Compound	Symmetry	Case	Theory	Remark	Result	experimental value
paraelectric antimony sulphoiodide	Pnma	electrons as charge carriers	r2SCAN+SOC	-	maximum S²σ/τ at 300 K 12 ×10¹⁰ W/(m K² s); maximum S²σ/τ at 600 K 22 ×10¹⁰ W/(m K² s); maximum S²σ/τ at 900 K 30 ×10¹⁰ W/(m K² s)	-
cubic MgZr6Zn23	Fm-3m	-	r²SCAN	-	volume-normalised absorption cross-section of a small spherical particle in water over 400–700 nm 13 μm²/μm³; volume-normalised absorption cross-section of a small spherical particle in water over 700–1350 nm 5.1 μm²/μm³	-
orthorhombic YCo2SiC	Cmcm	-	r²SCAN	-	density of states at the Fermi level 0.33 per eV per atom	-
MoSi2(001) (I4/mmm) on top of ZrSiSe(001) (P4/nmm)	-	-	r2SCAN+rVV10	-	ideal work of separation (W_sep) 0.78 J/m²; smallest cross-interface atomic separation 2.60 Å; contact potential difference -0.28 eV	-
AlBAsSb	Pmm2	-1% biaxial strain in the (001) plane	r²SCAN	-	wavenumber of the lowest-lying optical phonon at the Brillouin zone centre (negative if imaginary) 85.69 1/cm; κ_l,avg (300 K) 53.84 W m⁻¹ K⁻¹; average κ_L at 300 K (isotopically pure) 55.91 W m⁻¹ K⁻¹	-
LaNbO4	I41/a	-	PBEsol	-	wavenumber of the lowest-lying optical phonon at the Brillouin zone centre (negative if imaginary) 78.84 1/cm; average high-frequency dielectric constant 4.768; long-wavelength index of refraction (isotropic average) 2.184; signed birefringence (n_ε − n_ω) -0.050	LaNbO4 (C2/c): refractive index 2.2 (at 589 nm, greatest principal value)
Tl2PdF8	C2/m	-	r²SCAN	-	E_f -1.8 eV atom⁻¹	-
trigonal Sr2CdZnO2S2	P3m1	-	HSE06	-	calculated direct band gap 3.281 eV	-
triclinic La3RuIn	P-1	-	r²SCAN	-	density of states at the Fermi level 0.78 per eV per atom	-
Sc3NiAs2	Pnma	-	PBEsol+DMFT at 600 K with a fixed double counting, paramagnetic	-	paramagnetic DMFT band gap 0.0 eV; DMFT quasiparticle mass enhancement m*/m_b 1.04; DMFT electronic specific heat coefficient per formula unit 11.3 mJ/(mol K²); maximum DMFT instantaneous local moment √⟨m_z²⟩ 0.99 μ_B; largest screened local moment along one axis from paramagnetic DMFT 0.05 μ_B	-
monoclinic K3Cu3Nb2S8	C2/c	-	r2SCAN+rVV10	-	Nb-site V_zz -4.51 ×10²¹ V/m²; η_Q(Nb) 0.88; absolute value of eQV_zz/h at the niobium nucleus 34.9 MHz; highest zero-field quadrupole resonance frequency of the Nb nuclei 5.43 MHz	-
VSbO5	C2/c	electrons	r2SCAN+SOC	-	thermoelectric power (TEP) at 300 K with doping of 1e+18 per cubic centimetre -532 uV/K; thermoelectric power (TEP) at 300 K with doping of 1e+19 per cubic centimetre -336 uV/K; thermoelectric power (TEP) at 300 K with doping of 1e+20 per cubic centimetre -153 uV/K; thermoelectric power (TEP) at 300 K with doping of 1e+21 per cubic centimetre -41 uV/K	-
tetragonal La2GeMoO8	I-4	-	r²SCAN	-	m_e* in the ab plane 2.6 m_0	-
crystalline Hf3AlC4 on amorphous Al2O3 with 4.5 O/nm² between them	-	-	r2SCAN with HSE06 band edges	a learned potential made the glass; doubtful	Schottky barrier height for holes 4.729 eV	-
orthorhombic SnWO5	Amm2	-	r²SCAN	-	mean atomic volume 14 Å³ per atom	-
Al	P6/mmm	-	SevenNet-0 (machine-learned potential)	-	wavenumber of the lowest-lying optical phonon at the Brillouin zone centre (negative if imaginary) -65.14 1/cm	-
orthorhombic W2RuSi3	P2_12_12_1	-	r²SCAN	-	E_f -0.3 eV atom⁻¹	-
monoclinic tungstia	P2_1/c	nitrogen at the oxygen position, 4e site (0.04, 0.54, 0.28)	HSE06	-	transition level ε(3+/2+) measured from the VBM 1.72 eV; transition level ε(3+/2+) measured down from the CBM 1.35 eV	-
hexagonal RbVBr3	P6_3cm	(10-10) surface plane, a half layer of Br termination above RbVBr, from the bulk band edges	r2SCAN+U+rVV10	-	surface EA 2.6 eV	-
trigonal VWN	P31m	-	HSE06	-	density of states within about 0.2 eV of the Fermi energy 0.485 states/eV per atom	-
scheelite-type silver pertechnetate	I4_1/a	(112) surface plane, O termination above O, O and O	r²SCAN	-	mean in-plane tensile surface stress 0.7 N/m	-
orthorhombic Cu17Mg7O24	Pmm2	-	r²SCAN	-	N_V (300 K) 3.6e+19 cm^-3; separation of the two highest valence bands in the VBM spin channel 0.33 eV; absolute energy difference between the majority- and minority-spin VBMs 0.41 eV	-
ZnPtO2	C2/m	-	HSE06	-	calculated band gap 1.3 eV	-
orthorhombic Ag2HgSnSe4	Pmn2_1	dilute Si impurity	r2SCAN+rVV10	it replaces Sn	solution energy E_sol at solute saturation 0.40 eV; volume difference relative to the pure host -16.9 Å³ per solute atom	-
monoclinic holmium orthoniobate	C2/c	-	r²SCAN	-	elastic stiffness C11 246 GPa; elastic stiffness C12 81.5 GPa; elastic stiffness C13 164 GPa; elastic stiffness C22 244 GPa; elastic stiffness C23 92.5 GPa; elastic stiffness C33 286 GPa	-
lithium niobate-type zinc metagermanate	-	native zinc interstitial	HSE06	further charges may be stable	transition level ε(2+/1+) measured from the VBM 3.63 eV; transition level ε(2+/1+) measured down from the CBM 0.05 eV; transition level ε(1+/0) measured from the VBM 3.67 eV; transition level ε(1+/0) measured down from the CBM 0.01 eV	-
tetragonal LiAgCl2	P-4m2	-	PBEsol	-	bulk modulus B 30 GPa	-
orthorhombic chromium heminitride	Pbcn	-	r²SCAN	-	3d orbital population per Cr atom (occupied states) 4.8; occupied Cr 3d band centre relative to E_F -2.59 eV; 2p orbital population per N atom (occupied states) 4.2; occupied N 2p band centre relative to E_F -6.25 eV	-
rhombohedral NaNSe3	R-3c	-	PBEsol	-	density of states within about 0.2 eV of the Fermi energy 0.712 states/eV per atom	-
orthorhombic TiRuAuPt	Pmmm	-	MACE-MPA-0 (machine-learned potential)	-	G_H 95.30 GPa; aggregate Young's modulus Y (VRH) 250.6 GPa; Poisson's ratio ν_H in the Hill approximation 0.315; longitudinal sound velocity v_l (polycrystalline) 4.918 km/s; transverse wave speed c_T in a polycrystalline solid 2.557 km/s; Debye temperature Θ_D from the average sound velocity 342.4 K	-
HfSi2(010) (Cmcm) on top of Ba2SnO4(001) (I4/mmm)	-	-	r2SCAN+rVV10	-	smallest cross-interface atomic separation 1.63 Å; interfacial dipole energy 3.25 eV	-
monoclinic Tl5SbS6	C2/m	-	r2SCAN+rVV10	-	E_f -0.3 eV atom⁻¹	-